Calculated properties

compound & space group & theory & calculated electronic band gap E_g with SOC included [eV] \\
\hline
SnTe2 & P21/m & r2SCAN+rVV10 & 0.00 \\
LaSc5Sb6 & C2/m, No. 12 & DFT-HSE06 & 0.00 \\